{"formula": "Mn2CoPo3", "sg": "P63/mcm", "xc": "r2SCAN with spin-orbit coupling, self-consistent", "self-consistent anisotropy constant K in r2SCAN [MJ/m³]": 12.40, "self-consistent anisotropy energy per magnetic atom in r2SCAN [meV]": 3.834}